DFT results

When NaAgAl3Si (P4/nmm) (spin-orbit: if heavy) is calculated with phonons alone in r2SCAN, at 300 K, the phonon-limited resistivity at 300 K in r2SCAN, with any correction for spin-orbit coupling is 20.61 μΩ cm and the mean free path of electrons at 300 K in r2SCAN, with any correction for spin-orbit coupling is 15.2 nm. We ran phonons alone in r2SCAN, at 300 K on Ti2FeRu (Fm-3m) (spin-orbit: if heavy) and found that its phonon-limited resistivity at 300 K in r2SCAN, with any correction for spin-orbit coupling is 6.42 μΩ cm and its mean free path of electrons at 300 K in r2SCAN, with any correction for spin-orbit coupling is 34.4 nm. We ran phonons alone in r2SCAN, at 300 K on CoZn2Al6 (I4/mmm) (spin-orbit: if heavy) and found that its phonon-limited resistivity at 300 K in r2SCAN, with any correction for spin-orbit coupling is 9.74 μΩ cm and its mean free path of electrons at 300 K in r2SCAN, with any correction for spin-orbit coupling is 12.3 nm. We ran phonons alone in r2SCAN, at 300 K on Sc2Ti3B10 (P6/mmm) (spin-orbit: if heavy) and found that its phonon-limited resistivity at 300 K in r2SCAN, with any correction for spin-orbit coupling is 9.43 μΩ cm and its mean free path of electrons at 300 K in r2SCAN, with any correction for spin-orbit coupling is 16.6 nm. When V8Sn (R-3) (spin-orbit: if heavy) is calculated with the Boltzmann equation for a metal (on r2SCAN's electron-phonon coupling, with PBEsol's spin-orbit correction), the phonon-limited resistivity at 300 K in r2SCAN, with any correction for spin-orbit coupling is 159.49 μΩ cm, the phonon-limited resistivity at 300 K along the best direction in r2SCAN, with any correction for spin-orbit coupling is 130.99 μΩ cm, the ratio of the highest to the lowest resistivity by direction in r2SCAN, with any correction for spin-orbit coupling is 1.37, the mean free path of electrons at 300 K in r2SCAN, with any correction for spin-orbit coupling is 1.0 nm, the Drude lifetime of the electrons at 300 K in r2SCAN, with any correction for spin-orbit coupling is 4.9 fs and the resistivity at 300 K of a square wire 8 nm wide in r2SCAN, with any correction for spin-orbit coupling is 143.4 μΩ cm.